First-principles data

DFT (r2SCAN) run on Ca3LaY4C16 (calcium lanthanum yttrium carbide) in I4mm, no. 107 finished: unit cell volume = 717.5 Å³, number of atoms in the cell = 48
DFT (PBE) run on K2CuVSe4 (potassium copper vanadium selenide) in Fddd, no. 70 finished: volume of the conventional unit cell (64 atoms) = 1844 Å³, volume per atom = 28.82 Å³
r2SCAN+U run on Ba(VO)2(PO4)2 in P21/c, no. 14 finished: unit cell volume = 784.2 Å³, number of atoms in the cell = 60, volume per atom = 13.07 Å³
HSE06+D3 run on SnTe2S8O18F6 in P-1, no. 2 finished: volume of the unit cell (Z = 1) = 590.8 Å³
DFT (r2SCAN) run on Hf3C2 (hafnium carbide) in P63/mmc, no. 194 (remark: doubtful) finished: unit cell volume (Z = 2) = 150.7 Å³
MS-PBEl run on RuPdSi (ruthenium palladium silicide) in P4/nmm, no. 129 (remark: doubtful: it relaxed to a cell whose proportions differ from the given one's by over 8%) finished: volume of the unit cell = 86.46 Å³, number of formula units Z = 2, volume per atom = 14.41 Å³
r2SCAN+D4 run on Na8SF6 in R-3, no. 148 finished: unit-cell volume (hexagonal axes, 45 atoms) = 692.3 Å³, volume per atom = 15.38 Å³
HISS run on intermetallic VWPt2 in C2/m, no. 12 finished: unit cell volume (8 atoms) = 115.3 Å³
r2SCAN+rVV10 run on AuGaBr5 in C2/c finished: volume of the conventional unit cell = 871.1 Å³, number of atoms in the cell = 28
HSE06+D3 run on NaTlSe (sodium thallium selenide) in Pnma, no. 62 finished: unit cell volume (Z = 4) = 316.7 Å³
DFT (PBE) run on NaLiAs2F12 in R-3m, no. 166 finished: unit-cell volume (hexagonal axes) = 745.2 Å³, number of formula units Z = 3
DFT (PBEsol) run on Y2AlCoO6 in P-6m2 (remark: not the ground state) finished: conventional cell volume (10 atoms) = 117.3 Å³